First-principles data

Calculations on Ag₂In₂GeSe₆ in No. 9 with a fit to the RPA's screening (on r2SCAN's bands) yield an inverse screening length of 1.18 Å⁻¹.
Calculations on PbMgSi2O6 in C2/c with a fit to the RPA's screening (on r2SCAN's bands) yield an inverse screening length of 1.38 Å⁻¹.
Calculations on ZnBeGe₂N₄ in No. 82 with a fit to the RPA's screening (on r2SCAN's bands) yield an inverse screening length of 1.45 Å⁻¹.
Calculations on KLi₂As in No. 59 with a fit to the RPA's screening (on r2SCAN's bands) yield an inverse screening length of 1.07 Å⁻¹.